{"formula": "He2NiFeF6", "sg": "P4/mmm, tetragonal", "xc": "r2SCAN+U", "unit cell volume (Z = 1) [Å³]": 110.1, "volume per atom [Å³]": 11.01}